Calculated properties

Rb2NaIrBr6 (space group P-3m1, No. 164) / r2SCAN+rVV10 / hole mass (in the ab plane): 3.3 m_e / hole mass (along c): 4.1 m_e
K2Mg(NH2)4 (space group P21/c) / r²SCAN / hole mass (along b): 3.5 m_e
SiH2 (space group P2_1/m, No. 11) / r2SCAN+rVV10 / hole mass (at 2° from [101]): 0.67 m_e / hole mass (along b): 1.1 m_e / hole mass (at 19° from [10−1]): 23 m_e
C14H6Ag2N2O10U (space group P-1, No. 2) / r2SCAN+rVV10 / hole mass (at 2° from [1−10]): 8.0 m_e
NaCuZr2Se5 (space group Cmcm, No. 63) / r²SCAN / hole mass (along a): 0.20 m_e / hole mass (along c): 0.68 m_e / hole mass (along b): 9.7 m_e
K2NaAlAs2 (space group Ibam, No. 72) / r2SCAN+rVV10 / hole mass (along c): 0.91 m_e / hole mass (along a): 2.5 m_e
Tb2ErN3 (space group P-3m1) / r²SCAN / hole mass (in the ab plane): 0.46 m_e / hole mass (along c): 0.48 m_e
AgBiSeF2 (space group Cmcm, No. 63) / r²SCAN / hole mass (along a): 0.30 m_e / hole mass (along c): 1.3 m_e / hole mass (along b): 1.5 m_e
Cs2AgAlAs2 (space group Ibam, No. 72) / r2SCAN+rVV10 / hole mass (along c): 0.49 m_e / hole mass (along a): 0.69 m_e / hole mass (along b): 4.6 m_e
ordered Ga0.5Al0.5PS4 (space group P222, No. 16) / r2SCAN+rVV10 / hole mass (along a): 1.1 m_e / hole mass (along b): 3.3 m_e / hole mass (along c): 4.4 m_e
PbThTe3 (space group P2_1/m, No. 11) / r2SCAN+rVV10 / hole mass (at 6° from c): 0.49 m_e / hole mass (along b): 0.82 m_e / hole mass (at 6° from the normal to the bc plane): 0.97 m_e
sarrabusite (Pb5Cu(SeO3)4Cl4) / r²SCAN / hole mass (at 4° from a): 6.2 m_e